First-principles data

Crystal, Space group, Method, Remark, Result
triclinic CuO6TaV, "P1, triclinic", DFT (r2SCAN), not the ground state, unit cell volume 104.2 Å³; number of formula units Z 1
monoclinic Ba5Ce4O15Zr, "C2/m, monoclinic", hybrid DFT (HSE06), -, conventional cell volume (100 atoms) 1647 Å³; volume per atom 16.47 Å³
rhombohedral Pb4Se5Sn, "R-3m, rhombohedral", DFT-PBEsol, -, "cell volume (hexagonal axes, Z = 3) 836.9 Å³"
cubic TeV3, "Pm-3n, cubic", DFT (r2SCAN), -, cell volume 116.4 Å³; number of atoms in the cell 8; volume per atom 14.55 Å³
tetragonal AgCsO4Os, "I-4, tetragonal", MACE-MPA-0 (machine-learned potential), -, unit cell volume (Z = 2) 335.0 Å³
monoclinic AuBaInO4, "C2/c, monoclinic", DFT (r2SCAN), -, cell volume V (56 atoms) 896.6 Å³; volume per atom 16.01 Å³
monoclinic SSc2Se2, "C2/m, monoclinic", DFT (r2SCAN), -, unit cell volume 463.2 Å³; number of atoms in the cell 20
body-centered cubic potassium, -, r2SCAN+rVV10, -, cell volume 149.2 Å³; number of atoms in the cell 2
rhombohedral cobalt aluminide (CoAl), "R-3m, rhombohedral", DFT-PBEsol, -, "cell volume V (hexagonal axes, Z = 3) 71.68 Å³"
tetragonal FeO4Ru, "I4_1md, tetragonal", r2SCAN+U, -, conventional cell volume 252.5 Å³; number of atoms in the cell 24
Hf4WCN4, I4mm, MACE-MPA-0 (machine-learned potential), -, volume of the conventional unit cell (20 atoms) 230.5 Å³
cubic Al3Fe2Sn, "Fd-3m, cubic", HISS, -, unit cell volume 1364 Å³; number of formula units Z 16
orthorhombic At3BrHf4N4, "Fmm2, orthorhombic", vdW-DF2, -, volume of the conventional unit cell (Z = 4) 1267 Å³
V3S4, C2/m, DFT-PBEsol, -, volume of the conventional unit cell 205.4 Å³; number of formula units Z 2
tetragonal CdMgSe4Zn2, "I-42m, tetragonal", PET-MAD-S 1.6+D3(BJ) (machine-learned potential), -, unit cell volume 393.3 Å³; number of atoms in the cell 16; volume per atom 24.58 Å³
trigonal AsO6PbSb, "P312, trigonal", r2SCAN+rVV10, -, conventional cell volume 122.1 Å³; number of formula units Z 1
monoclinic STe3Zr4, "Pm, monoclinic", DFT-PBEsol, -, unit cell volume 177.9 Å³; number of formula units Z 1
TiV4Nb, F-43m, DFT-PBEsol, -, cell volume V (Z = 4) 348.1 Å³
tetragonal Fe2Mn2N, "P4/mmm, tetragonal", MS-B86bl, -, cell volume V (5 atoms) 58.03 Å³
ullmannite-type PdSbTe, -, r2SCAN+rVV10, -, unit-cell volume 284.5 Å³; number of formula units Z 4
LaGa, Pm-3m, DFT (r2SCAN), -, unit-cell volume (2 atoms) 53.69 Å³
CaAl2Si2-type As2BaMg2, -, SCAN, -, cell volume (5 atoms) 135.3 Å³; volume per atom 27.07 Å³
tetragonal HSb2Zr2, "P-4m2, tetragonal", r2SCAN+rVV10, -, unit cell volume (5 atoms) 95.25 Å³; volume per atom 19.05 Å³
monoclinic Li2SrTe4U, "P2/m, monoclinic", r2SCAN+rVV10, -, unit cell volume 244.4 Å³; number of formula units Z 1